Compound & Functional & Remark & Vibrational entropy at 300 K [k_B per atom] & E_ZPE [meV per atom] \\
\hline
a-SiBGeSrOx (Si:B:Ge:Sr = 52:28:12:8) & r²SCAN+rVV10 & a learned potential made the glass & 1.85 & 105 \\